Calculated properties

Within PBEsol, the (100) surface of CoGaGe (space group P4/nmm) (5.9 Å film) (remark: doubtful) is found to have a DOS spin polarization near EF of -12.97 %. A neutral H interstitial in C15 YbFe2 (space group Fd-3m) (24-atom cell) was studied in PBEsol, where its DOS spin polarization near EF equals -31.01 %, its total spin magnetic moment of the cell equals 23.95 μB and its highest spin moment of any atom equals 1.610 μB.